Computed values

At the r2SCAN level, a (331)-oriented surface of intermetallic HfTaRe₂ in Fm3̄m shows a surface energy γ of 3.33 J/m².

According to r2SCAN+rVV10, a (001)-oriented surface of Cd₄Te₃S in Pmm2 has a surface energy γ of 0.49 J/m².

According to HSE06, the (11-20) surface of Au6CuSn12 in R-3 (12.1 Å film) (remark: doubtful: it includes the strain energy of another functional's geometry) has a surface energy γ of 0.62 J/m².

At the r2SCAN level, the (10-12) surface of Zr2Se in P63/mmc shows a surface energy γ of 1.54 J/m².

According to r2SCAN+rVV10, a (130)-oriented surface of Sn₄S₅ (tin sulfide) in I4/m has a surface energy γ of 0.33 J/m².

According to r2SCAN, the (111) surface of Ba3Nb4O12 in P4/mmm has a surface energy γ of 1.17 J/m².

At the r2SCAN+rVV10 level, a (123)-oriented surface of CuIn₂Se₄ (copper indium selenide) in I4̄ shows a surface energy γ of 0.52 J/m².

According to r2SCAN, a (312̄)-oriented surface of intermetallic Co₃Ni₈ in C2/m has a surface energy γ of 2.20 J/m².